Calculated properties

DFT-r2SCAN predicts that MoS2 (P42/mnm) has a calculated band gap of 0.00 eV.

DFT-HSE06 predicts that Al₂AsInP₂ (No. 156) (with the lattice vectors of GaAl₂P₂As) has a calculated band gap of 1.30 eV.